DFT-HSE06 gives TlScO2 (space group R-3m) an optical dielectric constant of 7.51, a lowest optical phonon frequency ω_opt(Γ) of -37 cm^-1 and a highest Γ-point phonon frequency including LO–TO splitting of 593 cm^-1.
DFT-HSE06 gives Ca5O(O2)4 (space group R-3m) an optical dielectric constant of 2.87, a lowest optical phonon frequency ω_opt(Γ) of -67 cm^-1 and a highest Γ-point phonon frequency including LO–TO splitting of 998 cm^-1.